First-principles data

We ran r2SCAN+U on tetragonal ZnNi2O4 in #141 (remark: the magnetic order is undecided) and found that its magnetic moment is 2.00 μB per formula unit.
We ran r2SCAN+rVV10 on rhombohedral Hg3AsS4Cl in #160 and found that its magnetic moment is 0.00 μB per formula unit.
When Cd2MnZnTe4 in Cm is calculated with r2SCAN meta-GGA (remark: another spin order may be lower), the magnetic moment is 5.00 μB per formula unit.
When cubic ferrous molybdate in #215 is calculated with HSE06 hybrid DFT, the magnetic moment is 0.00 μB per formula unit.
When La3Si3Cl2 in C2/m is calculated with r2SCAN+rVV10, the magnetic moment is 0.00 μB per formula unit.
We ran DFT-LDA on tetragonal Fe3CoPtNi in #99 (remark: another spin order may be lower) and found that its magnetic moment is 10.69 μB per formula unit.
We ran r2SCAN meta-GGA on La2NiSnO6 in P21/c (remark: other calculations of this phase find no net moment) and found that its magnetic moment is 2.0 μB per formula unit.
We ran HSE06 hybrid DFT on MgAl6O10 in Cm and found that its magnetic moment is 0.00 μB per formula unit.
We ran DFT-LDA on rhombohedral Fe2Co2In in #166 and found that its magnetic moment is 7.60 μB per formula unit.
When trigonal Cr6CN2 in #162 is calculated with r2SCAN meta-GGA, the magnetic moment is 0.00 μB per formula unit.
When monoclinic SrCuRuO5 in #15 is calculated with r2SCAN+U, the magnetic moment is 1.00 μB per formula unit.
We ran r2SCAN meta-GGA on LiBO2 in P21/c and found that its magnetic moment is 0.00 μB per formula unit.
We ran r2SCAN meta-GGA on cubic Ti3VO in #221 (remark: the magnetic order is undecided) and found that its magnetic moment is 0.00 μB per formula unit.
We ran r2SCAN+rVV10 on cubic Cs2KSbBr6 in #225 and found that its magnetic moment is 0.00 μB per formula unit.
We ran PBE+U on monoclinic RbKMnO2 in #15 and found that its magnetic moment is 0.00 μB per formula unit.
We ran r2SCAN+rVV10 on monoclinic HgS8 in #5 and found that its magnetic moment is 0.00 μB per formula unit.